Calculated properties

Formula; Symmetry; Functional; Result
Rb₂NiAuO₄; Cm; r2SCAN+U; "stiffness coefficient c44 6.2 GPa; stiffness coefficient c55 16.7 GPa; stiffness coefficient c66 7.7 GPa; stiffness coefficient c15 -0.3 GPa; stiffness coefficient c25 -0.2 GPa; stiffness coefficient c35 -0.4 GPa"
HfNb₂Ge; Cmcm; r²SCAN; "stiffness coefficient c11 205 GPa; stiffness coefficient c12 87.2 GPa; stiffness coefficient c13 166 GPa; stiffness coefficient c22 315 GPa; stiffness coefficient c23 106 GPa; stiffness coefficient c33 221 GPa"